Simulation summary

cubic GaN (temperature: 300, bands: hse06, carriers: electrons, doping: 19) was studied in derived from HSE06 and from r²SCAN's bands fitted to HSE06's (with spin-orbit coupling), where its calculated band gap with spin-orbit coupling equals 3.00 eV. Experiment gives it a band gap of 3.23 eV (zincblende, 298 K).